{"compound": "SrMgBi2", "space_group": "I4/mmm", "method": "r2SCAN+rVV10", "intensity reflection coefficient at 450 nm [%]": 44, "intensity reflection coefficient at 550 nm [%]": 32, "intensity reflection coefficient at 633 nm [%]": 24, "intensity reflection coefficient at 650 nm [%]": 23}
{"compound": "Cr4ZnGeC2", "space_group": "#187", "method": "DFT (r2SCAN)", "intensity reflection coefficient at 450 nm [%]": 47, "intensity reflection coefficient at 550 nm [%]": 49, "intensity reflection coefficient at 633 nm [%]": 53, "intensity reflection coefficient at 650 nm [%]": 55}
{"compound": "SrRh6B4", "space_group": "#191", "method": "DFT (r2SCAN)", "intensity reflection coefficient at 450 nm [%]": 41, "intensity reflection coefficient at 550 nm [%]": 50, "intensity reflection coefficient at 633 nm [%]": 54, "intensity reflection coefficient at 650 nm [%]": 55}
{"compound": "Sc6CN2S3", "space_group": "#12", "method": "DFT (r2SCAN)", "intensity reflection coefficient at 450 nm [%]": 30, "intensity reflection coefficient at 550 nm [%]": 25, "intensity reflection coefficient at 633 nm [%]": 18, "intensity reflection coefficient at 650 nm [%]": 17}
{"compound": "CoSnS", "space_group": "#31", "method": "DFT (r2SCAN)", "intensity reflection coefficient at 450 nm [%]": 45, "intensity reflection coefficient at 550 nm [%]": 53, "intensity reflection coefficient at 633 nm [%]": 49, "intensity reflection coefficient at 650 nm [%]": 49}
{"compound": "Y3Pd4Si4", "space_group": "#71", "method": "DFT (r2SCAN)", "intensity reflection coefficient at 450 nm [%]": 30, "intensity reflection coefficient at 550 nm [%]": 48, "intensity reflection coefficient at 633 nm [%]": 54, "intensity reflection coefficient at 650 nm [%]": 55}
{"compound": "InNbS2", "space_group": "#194", "method": "DFT (r2SCAN)", "intensity reflection coefficient at 450 nm [%]": 47, "intensity reflection coefficient at 550 nm [%]": 42, "intensity reflection coefficient at 633 nm [%]": 36, "intensity reflection coefficient at 650 nm [%]": 36}
{"compound": "SrY2Rh9", "space_group": "#166", "method": "DFT (r2SCAN)", "intensity reflection coefficient at 450 nm [%]": 60, "intensity reflection coefficient at 550 nm [%]": 67, "intensity reflection coefficient at 633 nm [%]": 69, "intensity reflection coefficient at 650 nm [%]": 68}
{"compound": "YPd2In3", "space_group": "#71", "method": "DFT (r2SCAN)", "intensity reflection coefficient at 450 nm [%]": 55, "intensity reflection coefficient at 550 nm [%]": 61, "intensity reflection coefficient at 633 nm [%]": 66, "intensity reflection coefficient at 650 nm [%]": 66}
{"compound": "CoRh2Ga3", "space_group": "P4/mmm", "method": "DFT (r2SCAN)", "intensity reflection coefficient at 450 nm [%]": 48, "intensity reflection coefficient at 550 nm [%]": 47, "intensity reflection coefficient at 633 nm [%]": 47, "intensity reflection coefficient at 650 nm [%]": 47}
{"compound": "Y3AuIn2", "space_group": "P4/mmm", "method": "DFT (r2SCAN)", "intensity reflection coefficient at 450 nm [%]": 56, "intensity reflection coefficient at 550 nm [%]": 54, "intensity reflection coefficient at 633 nm [%]": 55, "intensity reflection coefficient at 650 nm [%]": 56}
{"compound": "ScTe5", "space_group": "#8", "method": "r2SCAN+rVV10", "intensity reflection coefficient at 450 nm [%]": 47, "intensity reflection coefficient at 550 nm [%]": 47, "intensity reflection coefficient at 633 nm [%]": 48, "intensity reflection coefficient at 650 nm [%]": 48}
{"compound": "Cu4Au2Al", "space_group": "#65", "method": "DFT (r2SCAN)", "intensity reflection coefficient at 450 nm [%]": 60, "intensity reflection coefficient at 550 nm [%]": 66, "intensity reflection coefficient at 633 nm [%]": 75, "intensity reflection coefficient at 650 nm [%]": 77}
{"compound": "Y4Bi3Se", "space_group": "Cmmm", "method": "r2SCAN+rVV10", "intensity reflection coefficient at 450 nm [%]": 39, "intensity reflection coefficient at 550 nm [%]": 38, "intensity reflection coefficient at 633 nm [%]": 37, "intensity reflection coefficient at 650 nm [%]": 37}
{"compound": "Y3Te2S", "space_group": "C2/m", "method": "r2SCAN+rVV10", "intensity reflection coefficient at 450 nm [%]": 21, "intensity reflection coefficient at 550 nm [%]": 35, "intensity reflection coefficient at 633 nm [%]": 49, "intensity reflection coefficient at 650 nm [%]": 52}
{"compound": "Mg15Sn", "space_group": "#187", "method": "DFT (r2SCAN)", "intensity reflection coefficient at 450 nm [%]": 89, "intensity reflection coefficient at 550 nm [%]": 89, "intensity reflection coefficient at 633 nm [%]": 88, "intensity reflection coefficient at 650 nm [%]": 88}